Simulation summary

1. NiAu (Pm$\bar{3}$m, cubic): WC cell volume (2 atoms) 27.62 Å³, volume per atom 13.81 Å³
2. MgZrAu$_2$Si$_2$ (P$\bar{6}$m2, hexagonal): r2SCAN+D3(BJ)-ATM cell volume V (Z = 1) 104.0 Å³